Simulation summary

## Al-Mg-O glass (cation ratio Al:Mg = 71:29)
r2SCAN+rVV10 results
remark: a learned potential made the glass
site-averaged Al Born charge: 2.68 e
site-averaged Mg Born charge: 2.02 e
site-averaged O Born charge: -1.83 e